First-principles data

compound & space group & method & remark & result \\
\hline
Mg3Zr3Sc & Cmcm & PET-MAD-S 1.6 (machine-learned potential) & - & unit-cell volume 651.1 Å³; number of atoms in the cell 28 \\
Ir1 Pt1 Si2 & Pmn21, no. 31 & PBE & - & unit-cell volume 119.8 Å³; number of atoms in the cell 8 \\
Ge1 Pb2 Sn1 & R3m, no. 160 & PBEsol & - & unit-cell volume (hexagonal axes) 412.2 Å³; number of formula units Z 3 \\
Nb1 Si1 Ti1 & P-62m, no. 189 & PBE & - & unit-cell volume (Z = 3) 143.7 Å³ \\
Ba2 O12 Re1 Tl1 W2 & C2/c, no. 15 & r2SCAN & - & unit-cell volume (72 atoms) 1241 Å³; volume per atom 17.23 Å³ \\
Li2H6PtO6 & P-3 & rVV10 & - & unit-cell volume (15 atoms) 113.7 Å³ \\
Ge2 La3 Ni4 Si2 & I4/mmm, no. 139 & r2SCAN+rVV10 & - & unit-cell volume 404.1 Å³; number of atoms in the cell 22 \\
copper aluminum diselenide (CuAlSe2) & Pmn21, no. 31 & SG4 & - & unit-cell volume (8 atoms) 170.9 Å³ \\
B1 N2 Sc1 & Cm, no. 8 & PET-OMAD-S (machine-learned potential) & - & unit-cell volume (Z = 4) 179.8 Å³ \\
Ag1 Pd2 S3 & P-3m1, no. 164 & PBEsol & - & unit-cell volume (12 atoms) 211.3 Å³ \\
Ba1 Cd1 Se1 Te1 & R3m, no. 160 & PET-MAD-S 1.6 (machine-learned potential) & - & unit-cell volume (hexagonal axes) 382.4 Å³; number of atoms in the cell 12 \\
NaNi2As2 & I4/mmm & r2SCAN & - & unit-cell volume 160.5 Å³; number of atoms in the cell 10 \\
Al1 Ga1 Ni2 S5 & P63mc, no. 186 & r2SCAN & - & unit-cell volume (18 atoms) 334.6 Å³ \\
Bi3 Ca5 O12 & P-62m, no. 189 & r2SCAN & - & unit-cell volume 276.6 Å³; number of formula units Z 1; volume per atom 13.83 Å³ \\
zirconia (ZrO2) & P-43m, no. 215 & r2SCAN & - & unit-cell volume 133.8 Å³; number of formula units Z 4; volume per atom 11.15 Å³ \\
Rb2Li2SeTe & P4mm & SevenNet-0 (machine-learned potential) & - & unit-cell volume 179.7 Å³; number of formula units Z 1 \\
manganese niobate (MnNb2O6) & Pbcn, no. 60 & r2SCAN+U & - & unit-cell volume 425.2 Å³; number of atoms in the cell 36 \\
Ag1 C5 Co2 Ti5 & Pmma, no. 51 & PBEsol & - & unit-cell volume (Z = 2) 278.2 Å³; volume per atom 10.70 Å³ \\
stibnite antimony trisulfide & Pnma, no. 62 & rVV10 & - & unit-cell volume (20 atoms) 509.6 Å³ \\
Ga8 Ho3 & Immm, no. 71 & r2SCANh & - & unit-cell volume 428.6 Å³; number of formula units Z 2 \\
Al1 Mg2 & Cmcm, no. 63 & SevenNet-l3i5 (machine-learned potential) & - & unit-cell volume (12 atoms) 245.5 Å³; volume per atom 20.46 Å³ \\
Cl4 I2 K2 Sn1 & I4/mmm, no. 139 & PBEsol & - & unit-cell volume 583.6 Å³; number of atoms in the cell 18 \\
Ba2 Hf1 O9 Sr1 Zr2 & P-3m1, no. 164 & SevenNet-0 (machine-learned potential) & - & unit-cell volume 225.1 Å³; number of formula units Z 1 \\
Si8 Ta6 Ti3 Zr1 & P1, no. 1 & HSE06 & - & unit-cell volume (18 atoms) 283.1 Å³ \\
Al1 As3 Ga3 Sb1 & R3m, no. 160 & r2SCAN & - & unit-cell volume (hexagonal axes, 24 atoms) 583.0 Å³ \\
delta′-niobium nitride & P63/mmc, no. 194 & CHGNet 0.3.0 (machine-learned potential) & - & unit-cell volume 43.43 Å³; number of atoms in the cell 4 \\
Sc2ZrInO & P4/mmm & LDA & - & unit-cell volume 83.58 Å³; number of atoms in the cell 5 \\
O2 Ti1 Zr1 & P-6, no. 174 & r2SCAN & - & unit-cell volume 139.2 Å³; number of formula units Z 3; volume per atom 11.60 Å³ \\
Al1 Ga1 W6 & Pm-3, no. 200 & PBEsol & - & unit-cell volume (8 atoms) 121.7 Å³ \\
S1 Se1 Sn2 & Pmc21, no. 26 & rVV10 & - & unit-cell volume 220.1 Å³; number of formula units Z 2 \\
Au8 Mn1 Zn2 & C2/m, no. 12 & r2SCAN & - & unit-cell volume 367.6 Å³; number of atoms in the cell 22 \\
B4 Fe1 Re3 & Pm, no. 6 & BEEF-vdW & doubtful & unit-cell volume (Z = 1) 77.64 Å³ \\